First-principles data

r2SCAN+rVV10 run on CoInTiS₃ (P2₁/m), at 300 K finished: median heat-carrier MFP = 4.1 nm, median group velocity of heat-carrying phonons = 1.8 km/s, median τ of heat-carrying phonons = 2.2 ps
DFT-r2SCAN run on L21 Ru₂MnGe, (331) surface plane finished: surface energy per unit area = 2.45 J m⁻²